| Formula | Symmetry | System | Theory | Remark | Result |
|---|---|---|---|---|---|
| Ca6ZrS8 | Fm-3m | - | PET-OMat-S (machine-learned potential) | without LO-TO splitting | highest-frequency Γ mode without LO–TO splitting 296 1/cm |
| half-Heusler YNiBi(100) slab | - | outermost layer half a plane of Ni, subsurface YBi | r²SCAN | - | calculated surface band gap 0.00 eV |
| TaSi2 contact on c-BN(110) | - | - | r²SCAN | - | interface energy E_int 3.94 J m-2 |
| CO2 | P42/mnm | - | r2SCAN+rVV10 | doubtful | unit cell dimension a 4.194 Å |
| K3Tl2O4 | C2/c | - | r²SCAN | - | ΔHf -1.10 eV atom⁻¹ |
| TiMnRhGe | F-43m | (001) plane strained biaxially by +1.6%, remaining dimensions unchanged | LDA | - | minimum optical phonon frequency ω_min at the Γ point (imaginary modes negative) 204.0 1/cm |
| Ta2WRu | Fm-3m | - | LDA | - | ΔHf -0.28 eV atom⁻¹ |
| Ba3AlAs3 | Cmce | - | r2SCAN+rVV10 | - | dE_g/dP -38.9 meV/GPa; calculated hydrostatic deformation potential of the gap (dE_g/dlnV) 1.61 eV; calculated logarithmic volume derivative of the minimum direct bandgap 0.92 eV; bulk modulus of elasticity 41.5 GPa |
| Al3O3(PO4) | R3m | holes | HSE06 + SOC | - | (PF/τ)_max (300 K) 22 ×10¹⁰ W/(m K² s); (PF/τ)_max (600 K) 39 ×10¹⁰ W/(m K² s); (PF/τ)_max (900 K) 44 ×10¹⁰ W/(m K² s) |
| tetragonal SnF4(001)/cubic Ge(100) interface | - | - | r2SCAN+rVV10 | - | work of separation per unit area 0.477 J m-2; minimum atom–atom distance between film and substrate 2.03 Å; interfacial dipole shift 1.96 eV |
| Sr3Ca2Sb3 | P63/mcm | - | r2SCAN+rVV10 | - | mean Bader effective charge QB of Sr 1.28 e; mean Bader effective charge QB of Ca 1.38 e; mean Bader effective charge QB of Sb -2.08 e |
| Ba3SrIr2O9 | C2/c | (001) surface, ending in half a plane of BaO over O and Ir | r²SCAN | - | E_vac − EF 3.79 eV |
| K2PtH4 | P42/mnm | - | r²SCAN | - | rms displacement of K along c at 298 K 0.167 Å; 298 K rms displacement ⟨u_⊥c²⟩^(1/2) of potassium atoms 0.156 Å; rms displacement of Pt along c at 298 K 0.139 Å; 298 K rms displacement ⟨u_⊥c²⟩^(1/2) of platinum atoms 0.131 Å; rms displacement of H along c at 298 K 0.192 Å; 298 K rms displacement ⟨u_⊥c²⟩^(1/2) of hydrogen atoms 0.213 Å |
| K2PaPo3 | C2/m | - | r2SCAN+rVV10 | - | ΔHf -1.01 eV atom⁻¹ |
| Ba3Bi2InO9 | P-3m1 | - | r²SCAN | - | Re(ε) at 633 nm 2.5; imaginary part of the dielectric function at 633 nm 1.3 |
| Mg18In11 | Cm | - | r²SCAN | - | nearest-neighbour Mg–In distance 2.85 Å; first-neighbor distance r(Mg–Mg) 2.98 Å |
| amorphous TiO2 | - | Cu atom occupying a Ti site (Cu_Ti), mean of the individual site values | HSE06 | this method missed its lab check; a learned potential made the glass; often inside a band | vertical (Franck–Condon) -2 → -3 transition level above the VBM 4.46 eV; EC − Et, vertical transition -2 → -3 -0.22 eV |
| WOBr4 | I4 | - | r²SCAN | signs depend on the cell's orientation | nonlinear optical coefficient d33 -22.0 pm/V; nonlinear optical coefficient d31 -12.9 pm/V |
| amorphous HfO2 | - | interstitial F, mean over sites | HSE06 | this method failed its lab check; a learned potential made the glass | charge-state transition level (0/-) referenced to the VBM 0.98 eV; charge-state transition level (0/-) under the CBM 4.64 eV |
| Ti3Cu2In3 | P-62m | - | HISS | - | calculated Eg 0.00 eV |
| CuMg2InS4 | I-42m | - | r2SCAN + SOC | - | undoped Seebeck coefficient α at 900 K (scattering rate ∝ DOS) -765 uV/K |
| Ga3AlBSb5 | R3m | - | HSE06 | - | average DOS within approximately ±0.2 eV of the Fermi level 0.024 states/eV per atom |
| RbTl2CaCl5 | Immm | - | r2SCAN+rVV10 | - | electron effective mass for density of states calculations 2.8 m0; effective DOS Nc (T = 300 K) 1.1e+20 cm^-3; energy difference between the first and second conduction bands 0.20 eV; hole effective mass mp* 0.95 m0; hole density-of-states effective mass 1.4 m0; valence-band effective DOS at room temperature 4.2e+19 cm^-3 |
| SrCa2RhO5 | Immm | - | r²SCAN | - | Ca quadrupolar coupling constant CQ (absolute value) 1.77 MHz; highest Ca NQR frequency 0.345 MHz; main component Vzz of the EFG tensor at Rh 8.56 ×10²¹ V/m²; η of the EFG at Rh 0.29 |